Calculated properties

According to SevenNet-0 (machine-learned potential), KRbO2 (Aem2, No. 39) ((1,1) superlattice) has an E_f of -1.05 eV atom⁻¹.